{"formula": "Ti5Ir3", "sg": "P4/mmm", "case": "Mo substituting for Ti (site 3 of 3), 1 in 20", "xc": "revTPSS", "remark": "doubtful: it includes the strain energy of another functional's geometry", "ΔE_sub [eV]": 1.15}
{"formula": "orthorhombic KNbO3", "case": "Sr_K, 1/6 substitution", "xc": "HSE06", "ΔE_sub [eV]": -2.01}
{"formula": "Pd6S", "sg": "P-31c", "case": "Pt substituting for Pd, 1 in 36", "xc": "PBEsol", "ΔE_sub [eV]": 0.16}
{"formula": "rock-salt GaTe", "sg": "Fm-3m", "case": "Pt substituting for Ga, 1 in 27", "xc": "PBEsol", "remark": "doubtful", "ΔE_sub [eV]": -0.76}
{"formula": "Ca3Ag2Al9", "sg": "C2/m", "case": "Sn_Al (8-fold site), 1/18 substitution", "xc": "r2SCAN", "ΔE_sub [eV]": 0.08}
{"formula": "Ir3Co", "sg": "Imm2", "case": "Au_Co, 1/9 substitution", "xc": "PBEsol", "ΔE_sub [eV]": 1.28}
{"formula": "MgAl2Se4", "sg": "P-42m", "case": "As substituting for Se, 1 in 16", "xc": "PBEsol", "ΔE_sub [eV]": 2.04}
{"formula": "Ag2CdSnSSe3", "sg": "Cm", "case": "Te_Se (site 2 of 2), 1/12 substitution", "xc": "LDA", "remark": "doubtful: it includes the strain energy of another functional's geometry", "ΔE_sub [eV]": 0.35}
{"formula": "Ag2Al2S3Te", "sg": "C2", "case": "As_S (site 1 of 2), 1/12 substitution", "xc": "r2SCAN", "ΔE_sub [eV]": 2.21}
{"formula": "Sr2InNbO6", "sg": "P21/c", "case": "Ge_Nb, 1/4 substitution", "xc": "MACE-MPA-0 (machine-learned potential)", "ΔE_sub [eV]": 4.98}
{"formula": "LiBC4N4", "sg": "P-43m", "case": "Si_B, 1/4 substitution", "xc": "PBEsol", "ΔE_sub [eV]": 3.21}
{"formula": "LuPo", "sg": "Fm-3m", "case": "La_Lu, 1/16 substitution", "xc": "vdW-DF2", "remark": "doubtful: it includes the strain energy of another functional's geometry", "ΔE_sub [eV]": -1.42}
{"formula": "Rb2ZrClBr5", "sg": "I4mm", "case": "Se substituting for Cl, 1 in 4", "xc": "PET-OMat-S (machine-learned potential)", "remark": "doubtful: the cell's symmetry or starting geometry may have kept it from a lower structure", "ΔE_sub [eV]": 2.77}
{"formula": "Ni3V2O8", "sg": "Cmce", "case": "Fe substituting for Ni (site 2 of 2), 1 in 6", "xc": "r2SCAN", "ΔE_sub [eV]": -0.29}
{"formula": "La3Au3Sb4", "sg": "I-43d", "case": "Bi_Sb, 1/16 substitution", "xc": "vdW-DF", "remark": "doubtful: it includes the strain energy of another functional's geometry", "ΔE_sub [eV]": 0.32}
{"formula": "Ag3AuSe2", "sg": "I4132", "case": "Hg substituting for Au, 1 in 4", "xc": "PBEsol", "remark": "doubtful", "ΔE_sub [eV]": 0.37}
{"formula": "Cu3PS4", "sg": "I-42m", "case": "Ge_P, 1/4 substitution", "xc": "LDA", "remark": "doubtful: it includes the strain energy of another functional's geometry", "ΔE_sub [eV]": -0.25}
{"formula": "Ni2Ge", "sg": "P63/mmc", "case": "Pt substituting for Ni (14-fold site), 1 in 24", "xc": "HSE06", "ΔE_sub [eV]": -0.19}
{"formula": "Zr2TiGeO8", "sg": "P2", "case": "Al substituting for Ge, 1 in 4", "xc": "r2SCAN", "ΔE_sub [eV]": -1.56}
{"formula": "Zr5Ga2Sb", "sg": "Fmmm", "case": "Ge_Sb, 1/4 substitution", "xc": "r2SCAN+SOC", "ΔE_sub [eV]": 0.38}
{"formula": "Ta6WMo5", "sg": "C2/m", "case": "Hf_Mo (site 3 of 3), 1/10 substitution", "xc": "r2SCAN", "ΔE_sub [eV]": 0.94}
{"formula": "fergusonite YNbO4", "sg": "C2/c", "case": "Ga substituting for Nb, 1 in 4", "xc": "PBEsol", "ΔE_sub [eV]": 7.72}
{"formula": "Ba3Ca3As2P4", "sg": "P-62m", "case": "Ga_As, 1/6 substitution", "xc": "PBEsol", "ΔE_sub [eV]": 1.72}
{"formula": "Nb2MoCo", "sg": "Fm-3m", "case": "Cr_Nb, 1/16 substitution", "xc": "r2SCAN", "ΔE_sub [eV]": 0.87}